DFT results

| crystal | space group | theory | result |
|---|---|---|---|
| Al₄GaSb₂As₃ | I-4m2 | MACE-MPA-0 (machine-learned potential) | volume of the unit cell (20 atoms) 513.2 Å³ |
| cesium copper chloride Cs₃Cu₂Cl₇ | Ccce | r²SCAN+rVV10 | unit cell volume (48 atoms) 1358 Å³ |
| Ba-Ca-Pt-Zn compound Ba₂CaPt₄Zn₃ | P-4m2 | DFT-r2SCAN | conventional cell volume (Z = 1) 220.9 Å³ |
| huanzalaite (WMgO₄) | - | PET-OMATPES (a learned potential that was trained on r²SCAN), at its own relaxed structure and not DFT's | volume of the conventional unit cell 131.5 Å³; number of atoms in the cell 12 |